We ran r2SCAN on orthorhombic N₄ThTi₂ [Pnma] and found that its unit cell volume (Z = 4) is 387.5 Å³.

When orthorhombic HgPbS₂ [Amm2] is calculated with rev-vdW-DF2, the unit cell volume is 197.3 Å³ and the number of atoms in the cell is 8.

When wurtzite cadmium oxide [P6₃mc] is calculated with PBEsol, the unit cell volume is 64.34 Å³ and the number of atoms in the cell is 4.

When Li3SnC2 [Imm2] is calculated with vdW-DF-C09, the unit cell volume (Z = 4) is 410.3 Å³.

When KBa7Sr7Gd(O2)16 [P1] is calculated with r2SCAN, the unit cell volume (Z = 1) is 745.0 Å³ and the volume per atom is 15.52 Å³.

When CaAu2Sn7 [I4/mmm] is calculated with MACE-MPA-0 (machine-learned potential), the unit cell volume is 536.9 Å³ and the number of atoms in the cell is 20.

When trigonal C₂HfMo [P3̄m1] is calculated with PET-OMAD-S (machine-learned potential), the unit cell volume is 46.03 Å³ and the number of atoms in the cell is 4.

We ran HSE06+D3 on ilmenite sodium bismuthate [R3̄] and found that its unit cell volume (hexagonal axes, Z = 6) is 410.4 Å³.

We ran r2SCAN on cubic Sb₄Si₃ [Fd3̄m] and found that its unit cell volume is 1466 Å³ and its number of formula units Z is 8.

We ran r2SCAN on tetragonal B₂O₃ (boron oxide) [I4₁22] and found that its unit cell volume (120 atoms) is 9832 Å³.

When hexagonal molybdenum phosphide is calculated with LDA, the unit cell volume (Z = 1) is 27.94 Å³.

We ran PBEsol on In3Ga2Al3N8 [P3m1] and found that its unit cell volume (16 atoms) is 200.2 Å³.

We ran PBEsol on InGa3Al4N8 [R3m] and found that its unit cell volume (hexagonal axes) is 547.1 Å³ and its number of formula units Z is 3.

When tetragonal CdLiPS₄ [I4̄] is calculated with r2SCAN, the unit cell volume is 329.8 Å³, the number of formula units Z is 2 and the volume per atom is 23.56 Å³.

When hexagonal Co₈FeTi₃ [P6₃mc] is calculated with PBE, the unit cell volume is 291.1 Å³ and the number of atoms in the cell is 24.

We ran HSE06 on rhombohedral CGe₃PbSi₃ [R3m] and found that its unit cell volume (hexagonal axes) is 493.1 Å³, its number of atoms in the cell is 24 and its volume per atom is 20.55 Å³.

We ran PBE on hexagonal HfMoN₂ [P6̄m2] and found that its unit cell volume is 43.48 Å³ and its number of atoms in the cell is 4.

When monoclinic AgFe₂Pd₆ [C2/m] is calculated with PBEsol, the unit cell volume is 256.5 Å³, the number of formula units Z is 2 and the volume per atom is 14.25 Å³.

We ran PBEsol+D3 on cubic MgO₄Pb₃ [P4̄3m] and found that its unit cell volume is 152.6 Å³, its number of atoms in the cell is 8 and its volume per atom is 19.08 Å³.

When tetragonal O₆Sr₂VW [I4/m] is calculated with r2SCAN, the unit cell volume (Z = 2) is 245.6 Å³.

When monoclinic Nb₄PdRh₂Se₁₂ [C2/m] is calculated with r2SCAN+rVV10, the unit cell volume is 833.7 Å³ and the number of formula units Z is 2.

We ran r2SCAN on cubic CuLi₂Pt [F4̄3m] and found that its unit cell volume is 207.7 Å³ and its number of formula units Z is 4.

We ran r2SCAN+rVV10 on rhombohedral Bi₂F₄O [R3̄m] and found that its unit cell volume (hexagonal axes, 21 atoms) is 339.1 Å³ and its volume per atom is 16.15 Å³.

When FeAgGa2 [Amm2] is calculated with PBE, the unit cell volume (8 atoms) is 123.9 Å³.